Computed values

[r2SCAN+rVV10] Ba5P2 (space group C2/c): energy above hull = 35 meV/atom, cohesive energy = 3.48 eV/atom, states at Fermi level = 0.52 per eV per atom, unenhanced Sommerfeld coefficient = 8.61 mJ/(mol K²), density = 4.45 g/cm³
[DFT (r2SCAN)] monoclinic In3Ti4Hf2 (space group C2/m): energy above hull = 27 meV/atom, cohesive energy = 4.49 eV/atom, states at Fermi level = 0.49 per eV per atom, unenhanced Sommerfeld coefficient = 10.26 mJ/(mol K²), density = 8.30 g/cm³, formation energy with spin-orbit coupling = -0.203 eV/atom
[r2SCAN+rVV10] orthorhombic Bi3Sr2 (space group Pnna): energy above hull = 0.0 meV/atom, cohesive energy = 3.16 eV/atom, states at Fermi level = 0.26 per eV per atom, unenhanced Sommerfeld coefficient = 3.10 mJ/(mol K²), density = 7.60 g/cm³, formation energy with spin-orbit coupling = -0.850 eV/atom
[DFT (r2SCAN)] monoclinic Pd3NiTi2HfAs4 (space group Pm): energy above hull = 36 meV/atom, cohesive energy = 4.78 eV/atom, states at Fermi level = 0.13 per eV per atom, unenhanced Sommerfeld coefficient = 3.5 mJ/(mol K²), density = 8.65 g/cm³, formation energy with spin-orbit coupling = -0.759 eV/atom
[DFT (r2SCAN)] NbPd9In2 (space group P4/mmm): energy above hull = 0.0 meV/atom, cohesive energy = 4.52 eV/atom, states at Fermi level = 0.25 per eV per atom, unenhanced Sommerfeld coefficient = 7.1 mJ/(mol K²), density = 11.26 g/cm³
[DFT (r2SCAN)] tetragonal Al4CuNi3Y2 (space group P-4m2): energy above hull = 68 meV/atom, cohesive energy = 4.59 eV/atom, states at Fermi level = 0.69 per eV per atom, unenhanced Sommerfeld coefficient = 16.3 mJ/(mol K²), density = 5.30 g/cm³
[DFT (r2SCAN)] tetragonal Ag6SrP2 (space group P4/mmm): energy above hull = 49 meV/atom, cohesive energy = 3.14 eV/atom, states at Fermi level = 0.32 per eV per atom, unenhanced Sommerfeld coefficient = 6.75 mJ/(mol K²), density = 7.84 g/cm³
[DFT (r2SCAN)] tetragonal NH4AgCl3 (space group P-4m2): energy above hull = 0.0 meV/atom, cohesive energy = 2.97 eV/atom, states at Fermi level = 0.13 per eV per atom, unenhanced Sommerfeld coefficient = 2.88 mJ/(mol K²), density = 2.96 g/cm³